Compound	Symmetry	System	Theory	Remark	Result
Ir<sub>3</sub>Mo in contact with a-ZrO<sub>2</sub>	-	-	DFT-r2SCAN	a learned potential made the glass	work function of the parted electrode 4.71 eV; unrelaxed work of separation 2.51 J/m²
MnSn<sub>3</sub>Br<sub>8</sub>	R-3m	-	r2SCAN+U+rVV10	-	mean field temperature 1.8 K; Curie Weiss temperature -5.3 K; magnon bandwidth 0.37 meV
fcc Au(100)/orthorhombic SrSnO<sub>3</sub>(010) junction	-	-	r2SCAN+rVV10	this method failed a lab check: work of separation	work of separation 1.19 J/m²
MnCr<sub>4</sub>Te<sub>8</sub>	R-3m	-	r2SCAN + spin-orbit coupling	-	magnetic anisotropy constant -2.04 MJ/m³; magnetic anisotropy energy -0.87 meV per magnetic atom; spin magnetisation 0.54 T
Sc<sub>9</sub>HfIn<sub>2</sub>	P4/mmm	-	DFT-r2SCAN	-	quadrupole coupling size (In) 64.6 MHz; highest NQR line (In) 10.8 MHz
BaSrSn2Se4	P2/m	-	r2SCAN+rVV10	-	volume 30.4 Å³/atom
RhAs<sub>2</sub>	P2<sub>1</sub>/c	Ge<sub>As</sub> center, site 4e at 0.16 0.13 0.82, in the growth that favours it most	r2SCAN with HSE06 band edges	-	formation energy with Fermi level at valence band top (charge 0) 0.50 eV; formation energy with Fermi level at valence band top (charge -1) 0.50 eV
MnCoAl<sub>2</sub>	I4/mmm	-	DFT-r2SCAN	-	interband ε2 (0.5 eV) 36; interband ε2 (0.75 eV) 25; interband ε2 (1 eV) 19; interband ε2 (1.25 eV) 21; interband ε2 (1.5 eV) 25; interband ε2 (2 eV) 30
Sc<sub>6</sub>SiSe<sub>2</sub>S<sub>3</sub>	C2/m	-	DFT-r2SCAN	-	absorption of a small sphere in water (400 to 700 nm) 20 μm²/μm³; absorption of a small sphere in water (700 to 1350 nm) 19 μm²/μm³
Y<sub>2</sub>Ir<sub>2</sub>In<sub>3</sub>	C2/m	-	DFT-r2SCAN	-	elastic constant (C11) 141 GPa; elastic constant (C12) 85.8 GPa; elastic constant (C13) 71.3 GPa; elastic constant (C22) 168 GPa; elastic constant (C23) 94.0 GPa; elastic constant (C33) 157 GPa
InGa<sub>7</sub>N<sub>8</sub>	Cm	V<sub>In</sub><sup>0</sup> center, In-rich	DFT-r2SCAN	-	unrelaxed formation energy 6.09 eV; change of net moment 3 μB
lithium niobate-type ZnGeO<sub>3</sub>	-	Li<sub>i</sub> center	a hydrogen-like model (on r2SCAN's band mass)	a hydrogen-like estimate	defect's donor level, below the conduction-band bottom 0.01 eV; defect's deepest level, from the nearer band edge 0.01 eV
PdSb<sub>2</sub>F<sub>12</sub>	P-1	-	r2SCAN+rVV10	-	elastic constant (C45) -0.9 GPa; elastic constant (C46) -2.5 GPa; elastic constant (C56) -2.1 GPa
MoNiP<sub>2</sub>	P6<sub>3</sub>/mmc	-	DFT-r2SCAN	-	highest phonon frequency 422 cm-1; mean phonon frequency 268 cm-1; Debye temperature of the mean phonon frequency 514 K; widest phonon gap 55 cm-1; zero point energy 49.8 meV/atom; isochoric specific heat at 298 K 0.396 J/(g K)
In<sub>2</sub>AlGaS<sub>4</sub>	Cm	+1% biaxial strain in the (010) plane	DFT-r2SCAN	-	lowest optical phonon at the zone centre (negative if imaginary) 35.86 cm⁻¹; mean electronic relative permittivity 7.465; long-wavelength refractive index (mean over directions) 2.732
SrWMnP<sub>2</sub>	I-4m2	-	DFT-r2SCAN	-	field gradient Vzz (Mn) 6.03 ×10²¹ V/m²; field gradient's asymmetry (Mn) 0.00; quadrupole coupling size (Mn) 48.1 MHz; highest NQR line (Mn) 14.4 MHz; field gradient Vzz (P) 1.54 ×10²¹ V/m²; field gradient's asymmetry (P) 0.32
CdBe<sub>2</sub>Zn<sub>2</sub>Se<sub>5</sub>	R3m	-	DFT-PBEsol	-	lowest optical phonon at the zone centre (negative if imaginary) 33.61 cm⁻¹
YGaTe3	Ama2	-	r2SCAN + spin-orbit coupling	The undoped crystal's own electrons and holes change the coefficient by 10 μV/K or more up to 10¹⁸ per cm³ at 600 K and up to 10¹⁹ at 900 K, and the second set's often at heavier doping and lower temperature too. Those values hang on the gap, and on giving electrons and holes the same relaxation time. r2SCAN usually makes a gap too narrow. HSE06 gives these bands a gap of 0.84 eV	undoped Seebeck coefficient (300 K) -110 μV/K; undoped Seebeck coefficient (600 K) -96 μV/K; undoped Seebeck coefficient (900 K) -95 μV/K
La<sub>2</sub>MnAgC	P4/mmm	-	r2SCAN + spin-orbit coupling	-	orbital moments (spins along c, Ag) -0.006 μB; orbital moments (spins along a, Ag) -0.002 μB
Pm6NiSi2S14	P3	-	DFT-r2SCAN	-	net moment without 4f moments 2 μB per formula unit; magnetisation without 4f moments 0.046 T
Ti<sub>3</sub>GaC	Cmmm	Ga<sub>i</sub><sup>0</sup> center, 30-atom cell	BEEF-vdW	doubtful: the average over energy may be far from the value at the Fermi level itself, and can even change the other way	density of states within about 0.4 eV of the Fermi level 0.674 states/eV per atom
MgHgO<sub>2</sub>	R-3m	-	DFT-HSE06	-	elastic constant C13 51.45 GPa; elastic constant C33 426.3 GPa; elastic constant C44 5.02 GPa; Poisson's ratio (Hill average) 0.364
Ba2PbTiO6	Pc	-	G₀W₀@r2SCAN (with r2SCAN's spin-orbit coupling added)	-	calculated least direct gap by G0W0 with spin-orbit coupling 2.38 eV; calculated excess of the least direct gap over the band gap by G0W0 with spin-orbit coupling 0.02 eV
MoO<sub>3</sub>	Cmcm	-	r2SCAN + spin-orbit coupling	The undoped crystal's own electrons and holes change the coefficient by 10 μV/K or more up to 10¹⁸ per cm³ at 300 K, up to 10²⁰ at 600 K and up to 10²⁰ at 900 K, and the second set's often at heavier doping and lower temperature too. Those values, of which some even have their sign reversed, hang on the gap, and on giving electrons and holes the same relaxation time. r2SCAN usually makes a gap too narrow. HSE06 gives these bands a gap of 1.10 eV	undoped conductivity over relaxation time (c, 300 K) 0.019 ×10¹⁸ per Ω m s; undoped conductivity over relaxation time (c, 600 K) 1.0 ×10¹⁸ per Ω m s; undoped conductivity over relaxation time (c, 900 K) 4.6 ×10¹⁸ per Ω m s